Computed values

| formula | symmetry | theory | lattice constant a [Å] | c [Å] | ρ [g cm⁻³] | average nearest-neighbor distance ⟨d_NN⟩ [Å] |
|---|---|---|---|---|---|---|
| Zr₂SnPbO₆ | P4/mmm | GGA-PBEsol | 4.135 | 8.270 | 7.097 | 2.237 |